DFT-PBEsol run on Ti3Co4Al (P4/mmm), Hg_Al defect, site fraction 1/4 finished: density of electronic states g(E) within roughly 0.4 eV on either side of the Fermi level = 0.877 states/eV per atom, spin polarization around the Fermi energy = 14.60 %, maximum local spin moment = 0.602 μB
DFT-PBEsol run on Sc3Zr2TiCo6 (Cmmm), +2.4% biaxial strain parallel to (001) finished: density of electronic states g(E) within roughly 0.4 eV on either side of the Fermi level = 0.793 states/eV per atom, spin polarization around the Fermi energy = 5.69 %, maximum local spin moment = 0.589 μB, E_strain = 12.75 meV/atom, average in-plane normal stress (+ tensile, − compressive) = 6.135 GPa
DFT-PBEsol run on BaZnSn2 (C2/c) (remark: doubtful) finished: density of electronic states g(E) within roughly 0.4 eV on either side of the Fermi level = 0.291 states/eV per atom
BEEF-vdW run on D019 MoCo3 (P63/mmc), Y substituting for Mo, 1 in 6 finished: density of electronic states g(E) within roughly 0.4 eV on either side of the Fermi level = 0.978 states/eV per atom, spin polarization around the Fermi energy = -11.83 %, total magnetic moment per cell = 6.829 μB, maximum local spin moment = 0.536 μB
DFT-PBEsol run on Ti8C2N (C2/m) finished: density of electronic states g(E) within roughly 0.4 eV on either side of the Fermi level = 0.909 states/eV per atom
DFT-HSE06 run on Fe2Co3Ni3 (P-1) finished: density of electronic states g(E) within roughly 0.4 eV on either side of the Fermi level = 0.318 states/eV per atom, spin polarization around the Fermi energy = -34.47 %, maximum local spin moment = 3.052 μB
DFT-HSE06 run on FeBiO4 (I41/a), pressure: 6 GPa (remark: doubtful: the run may have ended in a false, metastable or unconverged electronic or spin state) finished: density of electronic states g(E) within roughly 0.4 eV on either side of the Fermi level = 0.114 states/eV per atom, spin polarization around the Fermi energy = -27.16 %, maximum local spin moment = 3.085 μB
DFT-r2SCAN run on WAlO4 (Cmmm), Ag_W defect, site fraction 1/4 (remark: doubtful: a missing or small moment may come from starting with too little spin, or none) finished: density of electronic states g(E) within roughly 0.4 eV on either side of the Fermi level = 0.066 states/eV per atom
DFT-PBEsol run on Ba5Sn2Bi (I4/mcm), v_Sn (q = 0) defect, supercell of 32 atoms finished: density of electronic states g(E) within roughly 0.4 eV on either side of the Fermi level = 0.695 states/eV per atom
DFT-HSE06 run on BaSr2ZrAl2O9 (P-3m1), -0.5% biaxial strain parallel to (0001) finished: density of electronic states g(E) within roughly 0.4 eV on either side of the Fermi level = 0.455 states/eV per atom, E_strain = 0.568 meV/atom, average in-plane normal stress (+ tensile, − compressive) = -1.594 GPa
DFT-PBEsol run on TaMnIr2 (Pmmm), +1.5% biaxial strain parallel to (001) (remark: not the ground state) finished: density of electronic states g(E) within roughly 0.4 eV on either side of the Fermi level = 0.843 states/eV per atom, maximum local spin moment = 2.025 μB, E_strain = 8.830 meV/atom, average in-plane normal stress (+ tensile, − compressive) = 6.624 GPa
DFT-HSE06 run on MoSi2-type Au2Al, Mo_Al defect, site fraction 1/9 finished: density of electronic states g(E) within roughly 0.4 eV on either side of the Fermi level = 0.211 states/eV per atom, spin polarization around the Fermi energy = 6.54 %, maximum local spin moment = 1.468 μB